According to r2SCAN+rVV10, trigonal zinc manganese oxide (ZnMn₂O₈) (P3̄, no. 147) has an exfoliation energy of 18.0 meV Å⁻², an exfoliation energy E_exf of 35 meV per atom, a single-layer ionisation potential of 8.88 eV and a monolayer electron affinity of 6.97 eV.
According to r2SCAN meta-GGA, monoclinic calcium magnesium selenide (CaMg₃Se₄) (Cm, no. 8) (-1.2% uniaxial strain along [010]) has a wavenumber of the lowest-lying optical phonon at the Brillouin zone centre (negative if imaginary) of 40.88 1/cm, an average ε∞ of 4.143 and a polarization-averaged long-wavelength refractive index of 2.035.
According to r2SCAN+rVV10, Sr5Bi3N (I4/mcm) has a net spin moment of 0.00 μB per atom.
According to r2SCAN with HSE06 band edges, the point defect Hᵢ in pyrochlore La₂Hf₂O₇ (in the growth that favours it most) has a formation energy with the Fermi level at midgap of 1.10 eV.
According to r2SCAN meta-GGA, rhombohedral sodium strontium palladium oxide (NaSr₃PdO₆) (R3̄c, no. 167) has a one-dimensional r.m.s. amplitude of vibration of sodium atoms at 298 K of 0.095 Å, a one-dimensional r.m.s. amplitude of vibration of strontium atoms at 298 K of 0.078 Å, a one-dimensional r.m.s. amplitude of vibration of palladium atoms at 298 K of 0.059 Å and a one-dimensional r.m.s. amplitude of vibration of oxygen atoms at 298 K of 0.084 Å.
At the r2SCAN+rVV10 level, monoclinic thallium chromium uranium selenide (Tl₂CrUSe₄) (P2/m, no. 10) shows a N(EF) with SOC of 0.36 per eV per atom.
According to MS2, trigonal SnHf₂S₅Te (P3m1, no. 156) has a computed band-gap energy of 0.00 eV.
At the r2SCAN with HSE06 band edges level, Ho on Bi's site in BiMg2O2(PO4) (Pnma) (remark: 4f levels left out) shows a (+/0) defect level above the top of the valence band of 1.02 eV and a donor ionization energy (+/0) of 4.06 eV.
At the HSE06 hybrid DFT level, the point defect Tiᵢ in a-TiO₂ (mean over sites) (remark: this method failed its lab check; a learned potential made the glass; the carrier often lies away from the defect) shows a (3+/2+) defect level above the top of the valence band of 3.56 eV, a (3+/2+) defect level below the bottom of the conduction band of 0.68 eV, a (2+/+) defect level above the top of the valence band of 3.28 eV and a (2+/+) defect level below the bottom of the conduction band of 0.96 eV.
According to r2SCAN meta-GGA, a (101)-oriented surface of orthorhombic Y-Co-Cu compound Y₂Co₂Cu (Immm, no. 71) (outermost layer Y, subsurface 2 Co) has a work function Φ of 2.44 eV.
According to r2SCAN+rVV10, monoclinic C₁₇H₁₁NO (Pc, no. 7) has a me* of 7.90 m₀.
According to r2SCAN meta-GGA, tetragonal lanthanum aluminum germanide (LaAl₂Ge₂) (I4/mmm, no. 139) has an EFG asymmetry parameter η at the Ge site of 0.00, a size of the Ge NMR quadrupolar coupling CQ of 25.3 MHz and a highest zero-field quadrupole resonance frequency of the Ge nuclei of 4.21 MHz.
According to r2SCAN+rVV10, a-C:H (58 at.% C and 42 at.% H, mass density 2.461 g cm⁻³) (remark: a learned potential made the glass; the glass is under strong stress) has a system pressure of 29.5 GPa.
According to r2SCAN meta-GGA, rhombohedral Sc-Pd-Cu compound Sc₃Pd₄Cu (R3̄m, no. 166) has a spectral width of the indefinite-permittivity range of 0.00 eV and a mean imaginary dielectric constant ε₂ due to interband transitions at wavelengths of 800 to 2500 nm of 24.
According to r2SCAN meta-GGA, monoclinic lead oxide (Pb₂O₃) (P2₁/c, no. 14) has a percent change in lattice parameter a per 1% change in volume of 0.32, a per cent change in b-axis length for a unit-cell volume change of 1 per cent of 0.25 and a percent c-axis strain at 1% volumetric strain of 0.39.
According to r2SCAN+rVV10, monoclinic calcium lanthanum telluride (CaLa₂Te₄) (P2/m, no. 10) has a bulk/shear modulus ratio of 1.64, a longitudinal speed of sound of 3.39 km s⁻¹, a shear wave velocity of 1.97 km s⁻¹, a mean sound velocity vm of 2.18 km s⁻¹, a Debye temperature θD of 194 K and a κL,min of 0.36 W/mK.
According to HSE12, rhombohedral Ag-In-Sn compound Ag₈In₃Sn (R3m, no. 160) has an average volume per atom of 20.4 Å3/atom.
At the r2SCAN meta-GGA level, orthorhombic Sr-Cu-Zn compound Sr₂Cu₅Zn₄ (Fmmm, no. 69) shows an average volume per atom of 17.9 Å3/atom.
At the r2SCAN + SOC level, electrons in Ca2ZnSb2 (Cmc21) (remark: The undoped crystal's own electrons and holes change the coefficient by 10 μV/K or more up to 10¹⁸ per cm³ at 600 K and up to 10¹⁹ at 900 K, and the second set's often at heavier doping and lower temperature too. Those values hang on the gap, and on giving electrons and holes the same relaxation time. r2SCAN usually makes a gap too narrow. HSE06 gives these bands a gap of 0.49 eV) shows a highest power factor normalised by the relaxation time at 300 K of 4.1 ×10¹⁰ W/(m K² s), a highest power factor normalised by the relaxation time at 600 K of 11 ×10¹⁰ W/(m K² s) and a highest power factor normalised by the relaxation time at 900 K of 20 ×10¹⁰ W/(m K² s).
At the DD-RSH-CAM level, cubic Ba₂AsTaO₆ (Fm3̄m, no. 225) shows a computed band-gap energy of 3.92 eV.
According to r2SCAN+D3(BJ)-ATM, monoclinic CBr₃F₃Ge (C2/m, no. 12) has an average volume per atom of 24.7 Å3/atom.
At the PET-OMat-S (machine-learned potential) level, trigonal Nb-V compound NbV₅ (P3̄m1, no. 164) shows an average volume per atom of 14.3 Å3/atom.
According to r2SCAN+rVV10 with HSE06 band edges, a film of tetragonal WO₃(001) on cubic Cu₃VS₄(100) has a valence band lineup (WO₃ measured from Cu₃VS₄) of -1.36 eV and a conduction band lineup (WO₃ measured from Cu₃VS₄) of -1.69 eV.
At the r2SCAN meta-GGA level, monoclinic AgGeSbO₅ (C2/c, no. 15) (at 600 K) shows a phonon thermal conductivity in the a direction inside one 100 nm grain of 1.7 W/mK, a phonon thermal conductivity in the b direction inside one 100 nm grain of 1.3 W/mK and a c-axis lattice thermal conductivity of a single 100 nm grain of 1.4 W/mK.